First-principles data

- MnPdPt2 in P4/mmm: r2SCAN meta-GGA incompressibility 201 GPa
- CoPdNi4 in C2/m: EAM (force field) incompressibility 167 GPa
- Zn3Pb2SiP6 in C2: PET-OMat-S (machine-learned potential) incompressibility 64 GPa
- HfTaFe2 in Fm-3m: r2SCAN meta-GGA incompressibility 185 GPa
- Mn4CoAl5 in P4/mmm: r2SCAN meta-GGA incompressibility 98 GPa
- Ba3ZnRuIrO9 in P-3m1: r2SCAN meta-GGA incompressibility 119 GPa
- W5Si3-type V5Si3: r2SCAN meta-GGA incompressibility 203 GPa
- Sc2Rh3Ga in P-3m1: r2SCAN meta-GGA incompressibility 169 GPa
- LuNbN2 in Pnma: r2SCAN meta-GGA incompressibility 230 GPa
- HfZrNb4 in F-43m: r2SCAN meta-GGA incompressibility 146 GPa
- PtCuIn4 in P4/mmm: r2SCAN meta-GGA incompressibility 86 GPa
- LaTa4O12 in Im-3m: r2SCAN meta-GGA incompressibility 215 GPa